compound; symmetry; theory; remark; E_mix (ref. Pb2TeBr2 and Pb2TeCl2, both R-3m) [meV/atom]
BrCl3Pb4Te2; Cm, No. 8; rSCAN; doubtful: it includes the strain energy of another functional's geometry; 0.742